{"formula": "monoclinic Lu₂Si₂O₇", "sg": "C2/m", "xc": "r2SCANh", "unit cell volume (22 atoms) [Å³]": 274.8}
{"formula": "trigonal InGa₅P₃As₃", "sg": "P3m1", "xc": "optPBE-vdW", "cell volume V [Å³]": 281.6, "number of atoms in the cell": 12, "volume per atom [Å³]": 23.47}